CrAl in Cmcm by r2SCAN (remark: doubtful) → average volume per atom 13.2 Å³/atom
tetragonal ordered Zn₂Sn₀.₅Si₀.₅O₄ in I4̄ by HSE06 → average volume per atom 12.5 Å³/atom
YSn3N4 in P63/mmc by PBEsol → average volume per atom 14.3 Å³/atom
rhombohedral UBi₂NaSe₆ in R3 by r2SCAN+rVV10 → average volume per atom 29.4 Å³/atom